{"compound": "Cu2MgGeSe4", "space_group": "No. 31", "method": "r2SCAN+rVV10", "effective mass of electrons [mₑ]": 0.14}